First-principles data

We ran r2SCAN with HSE06 band edges on Pt vacancy in Zr2Pt2GaSb [I-42d] (in the growth that favours it most) and found that its formation energy with Fermi level at valence band top (charge +2) is 1.82 eV, its formation energy with Fermi level at valence band top (charge +1) is 1.61 eV, its formation energy with Fermi level at valence band top (charge 0) is 1.59 eV and its formation energy with Fermi level at valence band top (charge -1) is 2.79 eV.

We ran r2SCAN+rVV10 with HSE06 band edges on antisite indium on the aluminum sublattice in AlIn7P8 [F-43m] (under the most favorable growth conditions for the defect) (remark: Its formation energy is below zero at every Fermi level, so either the crystal takes up this defect in bulk, or a competing phase that would limit it isn't listed) and found that its formation energy with Fermi level at valence band top (charge 0) is -0.19 eV.

We ran r2SCAN with HSE06 band edges on fluorine at the selenium position in Cu3Ga3Se8Si [P-4] (4h site at (0.25, 0.25, 0.39), under the most favorable growth conditions for the defect) and found that its formation energy with Fermi level at valence band top (charge +1) is 0.57 eV, its formation energy with Fermi level at valence band top (charge 0) is 1.82 eV and its formation energy with Fermi level at valence band top (charge -1) is 3.51 eV.

When silicon at the gallium position in GaK6Na3Sb4 [P63/mmc] (under the most favorable growth conditions for the defect) is calculated with r2SCAN+rVV10 with HSE06 band edges, the formation energy with Fermi level at valence band top (charge +1) is -0.58 eV.

We ran r2SCAN+rVV10 with HSE06 band edges on an oxygen-site vacancy in magnesium telluromolybdate [P21212] (Wyckoff 4c, x = 0.15, y = 0.28, z = 0.57, in the chemical potential limit that most favors the defect) (remark: further charges may be stable) and found that its formation energy with Fermi level at valence band top (charge +2) is -2.92 eV, its formation energy with Fermi level at valence band top (charge +1) is -0.19 eV, its formation energy with Fermi level at valence band top (charge 0) is 3.25 eV, its formation energy with Fermi level at valence band top (charge -1) is 6.80 eV and its formation energy with Fermi level at valence band top (charge -2) is 9.83 eV.

We ran r2SCAN with HSE06 band edges on cobalt at the zinc position in As4Cu6S12Zn3 [R3] (under the most favorable growth conditions for the defect) (remark: further charges may be stable) and found that its formation energy with Fermi level at valence band top (charge 0) is 0.22 eV and its formation energy with Fermi level at valence band top (charge -1) is 1.20 eV.

We ran r2SCAN with HSE06 band edges on tantalum at the aluminum position in sapphire (alumina) (under the most favorable growth conditions for the defect) and found that its formation energy with Fermi level at valence band top (charge +2) is -6.00 eV, its formation energy with Fermi level at valence band top (charge 0) is 4.13 eV, its formation energy with Fermi level at valence band top (charge -1) is 10.99 eV, its formation energy with Fermi level at valence band top (charge -2) is 18.86 eV, its formation energy with Fermi level at valence band top (charge -3) is 27.40 eV and its formation energy with Fermi level at valence band top (charge -4) is 35.87 eV.

We ran r2SCAN with HSE06 band edges on samarium at the barium position in barite (barium sulfate) (under the most favorable growth conditions for the defect) and found that its formation energy with Fermi level at valence band top (charge +1) is -3.02 eV, its formation energy with Fermi level at valence band top (charge -1) is 6.91 eV and its formation energy with Fermi level at valence band top (charge -3) is 18.81 eV.

We ran r2SCAN with HSE06 band edges on carbon at the nitrogen position in Li8N2Se [I41md] (under the most favorable growth conditions for the defect) and found that its formation energy with Fermi level at valence band top (charge +3) is -1.20 eV, its formation energy with Fermi level at valence band top (charge +2) is -0.27 eV, its formation energy with Fermi level at valence band top (charge +1) is 1.25 eV, its formation energy with Fermi level at valence band top (charge 0) is 2.13 eV and its formation energy with Fermi level at valence band top (charge -1) is 4.27 eV.

When a lithium-site vacancy in lithium azide [C2/m] (chemical potentials set by the host's decomposition products) is calculated with r2SCAN with HSE06 band edges, the formation energy with Fermi level at valence band top (charge +1) is -1.32 eV, the formation energy with Fermi level at valence band top (charge 0) is 1.97 eV and the formation energy with Fermi level at valence band top (charge -1) is 4.20 eV.

When antisite gallium on the zinc sublattice in AgGaO4Zn2 [I-42m] (chemical potentials set by the host's decomposition products) is calculated with r2SCAN with HSE06 band edges (remark: further charges may be stable), the formation energy with Fermi level at valence band top (charge 0) is 1.03 eV.

When interstitial oxygen in O12Tm6U [R-3] (under the most favorable growth conditions for the defect) is calculated with r2SCAN with HSE06 band edges, the formation energy with Fermi level at valence band top (charge +1) is 1.33 eV, the formation energy with Fermi level at valence band top (charge 0) is 2.28 eV and the formation energy with Fermi level at valence band top (charge -2) is 5.57 eV.